Computed values

K₂MnSe₂ (space group #72); r2SCAN meta-GGA; mean local plus induced spin moment per Mn atom 4.85 μB
CaNiO₈S₂ (space group #12); r2SCAN+U; mean local plus induced spin moment per Ni atom 2 μB
namansilite (MnNaO₆Si₂); r2SCAN+U; mean local plus induced spin moment per Mn atom 4 μB
AgCdF₆ (space group #2); r2SCAN meta-GGA (remark: Some of its fitted couplings may be false, so none of these values can be relied on); mean local plus induced spin moment per Ag atom 1 μB